SiAsS [P-1] was studied in HSE, where its calculated smallest direct band-gap energy Eg,dir equals 2.53 eV and its calculated electronic band gap Eg with SOC included equals 1.94 eV.
Within HSE, C16H8F6O2 [#14] is found to have a calculated smallest direct band-gap energy Eg,dir of 3.59 eV and a calculated electronic band gap Eg with SOC included of 3.10 eV.
Within HSE, Ba2ZnBi2 [#36] is found to have a calculated smallest direct band-gap energy Eg,dir of 0.29 eV and a calculated electronic band gap Eg with SOC included of 0.00 eV.
potassium hexafluoropalladate(IV) [#164] was studied in HSE, where its calculated smallest direct band-gap energy Eg,dir equals 4.40 eV and its calculated electronic band gap Eg with SOC included equals 4.38 eV.
Within HSE, C13H16N2O6 [#2] is found to have a calculated smallest direct band-gap energy Eg,dir of 4.49 eV and a calculated electronic band gap Eg with SOC included of 4.46 eV.
CsSnIF2 [Pm] was studied in HSE, where its calculated smallest direct band-gap energy Eg,dir equals 3.61 eV, its calculated electronic band gap Eg with SOC included equals 3.54 eV and its calculated minimum direct band gap with spin-orbit coupling equals 3.55 eV.
Within HSE, LiNbO3-type magnesium metastannate is found to have a calculated smallest direct band-gap energy Eg,dir of 4.36 eV, a crystal density of 5.73 g/cm³ and a formation energy with respect to competing phases of 13 meV atom⁻¹.
Within HSE, Ca2BiVO6 [#36] is found to have a calculated smallest direct band-gap energy Eg,dir of 4.22 eV, a calculated electronic band gap Eg with SOC included of 4.03 eV and a calculated minimum direct band gap with spin-orbit coupling of 4.05 eV.
Na2NiO2 [#139] was studied in r²SCAN+U, where its calculated smallest direct band-gap energy Eg,dir equals 2.17 eV.
Within HSE, potassium thioantimonate [#217] is found to have a calculated smallest direct band-gap energy Eg,dir of 3.45 eV and a calculated electronic band gap Eg with SOC included of 3.36 eV.
La2ONCl [C2/m] was studied in HSE, where its calculated smallest direct band-gap energy Eg,dir equals 3.45 eV and its calculated electronic band gap Eg with SOC included equals 3.20 eV.
Be4PoTe3 [#215] was studied in HSE06+D3, where its calculated smallest direct band-gap energy Eg,dir equals 2.05 eV, its calculated electronic band gap Eg with SOC included equals 1.56 eV and its crystal density equals 5.98 g/cm³.
Within r²SCAN0, K2Cd(CN)4 [Fd-3m] is found to have a calculated smallest direct band-gap energy Eg,dir of 8.85 eV.
Within HSE, C4H8N6 [#14] is found to have a calculated smallest direct band-gap energy Eg,dir of 4.36 eV and a calculated electronic band gap Eg with SOC included of 4.30 eV.
Within HSE, cubic perovskite potassium magnesium hydride is found to have a calculated smallest direct band-gap energy Eg,dir of 5.86 eV and a calculated electronic band gap Eg with SOC included of 3.56 eV.
C20H28N2O10 [#2] was studied in HSE, where its calculated smallest direct band-gap energy Eg,dir equals 4.58 eV and its calculated electronic band gap Eg with SOC included equals 4.45 eV.
Within HSE, CsMoBr6 [#15] is found to have a calculated smallest direct band-gap energy Eg,dir of 1.01 eV.
Within r²SCAN, LiTaOsSi [#216] is found to have a calculated smallest direct band-gap energy Eg,dir of 1.92 eV and a calculated electronic band gap Eg with SOC included of 0.58 eV.
Within GW (G0W0 from r²SCAN), Ag5(PO4)Te [#129] is found to have a calculated smallest direct band-gap energy Eg,dir of 1.88 eV, a Z(VBM) of 0.77, a spectral weight of the quasiparticle peak at the CBM of 0.79, a calculated electronic band gap Eg with SOC included of 1.56 eV and a calculated minimum direct band gap with spin-orbit coupling of 1.77 eV.
PbTi2O5 [#59] was studied in HSE, where its calculated smallest direct band-gap energy Eg,dir equals 3.98 eV.
Bi3O4F [#13] was studied in GW (G0W0 from r²SCAN), where its calculated smallest direct band-gap energy Eg,dir equals 4.10 eV, its Z(VBM) equals 0.77, its spectral weight of the quasiparticle peak at the CBM equals 0.82, its calculated electronic band gap Eg with SOC included equals 3.69 eV and its calculated minimum direct band gap with spin-orbit coupling equals 3.93 eV.
Within HSE, CdRh2S4 [#227] is found to have a calculated smallest direct band-gap energy Eg,dir of 2.13 eV and a calculated electronic band gap Eg with SOC included of 1.96 eV.
Within vdW-DF-cx, KSbTeSe [#57] is found to have a calculated smallest direct band-gap energy Eg,dir of 0.51 eV.
Within HSE, Nd2As4O9 [#2] (remark: 4f levels left out) is found to have a calculated smallest direct band-gap energy Eg,dir of 4.62 eV.
AuTeBr8 [#2] was studied in r²SCAN+rVV10, where its calculated smallest direct band-gap energy Eg,dir equals 1.16 eV and its calculated electronic band gap Eg with SOC included equals 1.05 eV.
BaZr(BO3)2 [R-3c] was studied in HSE, where its calculated smallest direct band-gap energy Eg,dir equals 6.04 eV.
Within r²SCAN, Hg2Cd2ZnTe5 [#119] is found to have a calculated smallest direct band-gap energy Eg,dir of 0.43 eV.
Within r²SCAN, Pb2RhF7 [#14] is found to have a calculated smallest direct band-gap energy Eg,dir of 2.29 eV and a calculated electronic band gap Eg with SOC included of 2.18 eV.
Within HSE, In4SbAs3 [#31] is found to have a calculated smallest direct band-gap energy Eg,dir of 0.38 eV and a calculated electronic band gap Eg with SOC included of 0.23 eV.
Within r²SCAN+U+rVV10, C2H6CoO6 [#14] is found to have a calculated smallest direct band-gap energy Eg,dir of 3.63 eV.
bismuth diselenide [#12] was studied in HSE06+D3, where its calculated smallest direct band-gap energy Eg,dir equals 1.25 eV, its crystal density equals 7.91 g/cm³ and its formation energy with respect to competing phases equals -1 meV atom⁻¹.
Within HSE, CsAsTeO6 [#149] is found to have a calculated smallest direct band-gap energy Eg,dir of 5.08 eV, a calculated electronic band gap Eg with SOC included of 4.79 eV and a calculated minimum direct band gap with spin-orbit coupling of 5.08 eV.